formula, space group, theory, result
La2Pd6B, R-3m, r2SCAN, color coordinate L* 76; colour parameter a* 1; CIE b* 8; C* (CIELAB color) 8
CaPtGaSn, Cmc21, r2SCAN, color coordinate L* 75; colour parameter a* 3; CIE b* -1; C* (CIELAB color) 3
Sc8SiAs3Te4, R-3m, r2SCAN, color coordinate L* 66; colour parameter a* 2; CIE b* 1; C* (CIELAB color) 2
Sc3Si2, P4/mbm, r2SCAN, color coordinate L* 76; colour parameter a* -3; CIE b* 2; C* (CIELAB color) 4
TiMoSi4, C2/m, r2SCAN, color coordinate L* 74; colour parameter a* 0.00; CIE b* 3; C* (CIELAB color) 3
Mg5NiAu4, P4/mmm, r2SCAN, color coordinate L* 92; colour parameter a* 0.00; CIE b* 0.00; C* (CIELAB color) 1
AgMgSe2, P4/mmm, r2SCAN, color coordinate L* 67; colour parameter a* -3; CIE b* 61; C* (CIELAB color) 62
SrNiIr2Ga4, R-3m, r2SCAN, color coordinate L* 79; colour parameter a* 6; CIE b* 8; C* (CIELAB color) 10
Ca2NiPdZn, Imm2, r2SCAN, color coordinate L* 78; colour parameter a* 1; CIE b* 2; C* (CIELAB color) 2
Rh5Ga2As, Pbam, r2SCAN, color coordinate L* 82; colour parameter a* -3; CIE b* 4; C* (CIELAB color) 5
BaAu2As2, C2/m, r2SCAN, color coordinate L* 75; colour parameter a* 0.00; CIE b* 2; C* (CIELAB color) 2
Ba2AgGa4Ge3, P-4m2, r2SCAN, color coordinate L* 79; colour parameter a* 2; CIE b* -2; C* (CIELAB color) 3
MnCo2Al3, P4/mmm, r2SCAN, color coordinate L* 74; colour parameter a* 0.00; CIE b* 4; C* (CIELAB color) 4
SrMn3Ge2, P63/mmc, r2SCAN, color coordinate L* 70; colour parameter a* -5; CIE b* 4; C* (CIELAB color) 7
Sc4InSbN2, P-6m2, r2SCAN, color coordinate L* 79; colour parameter a* 3; CIE b* 15; C* (CIELAB color) 15
La3Mg4Pt4, Immm, r2SCAN, color coordinate L* 78; colour parameter a* 4; CIE b* 8; C* (CIELAB color) 9
Tb5Tl3, I4/mcm, r2SCAN, color coordinate L* 70; colour parameter a* 10; CIE b* 8; C* (CIELAB color) 13
Rb2AcTa2O7, I4/mmm, r2SCAN, color coordinate L* 31; colour parameter a* -6; CIE b* -6; C* (CIELAB color) 8
Nb7Ru6B8, P6/m, r2SCAN, color coordinate L* 82; colour parameter a* -2; CIE b* 1
Ca2Pd5Au12, R-3m, r2SCAN, color coordinate L* 78; colour parameter a* 3; CIE b* 2; C* (CIELAB color) 3
ScAu2Ge, Cmcm, r2SCAN, color coordinate L* 79; colour parameter a* 3; CIE b* -1; C* (CIELAB color) 3
SrPt2Sb2, P4/nmm, r2SCAN, color coordinate L* 76; colour parameter a* -3; CIE b* 13; C* (CIELAB color) 14
Ta2IrSe6, C2/m, r²SCAN+rVV10, color coordinate L* 65; colour parameter a* 0.00; CIE b* -4; C* (CIELAB color) 4
Ba3PdP4, Immm, r²SCAN+rVV10, color coordinate L* 63; colour parameter a* 3; CIE b* 1; C* (CIELAB color) 3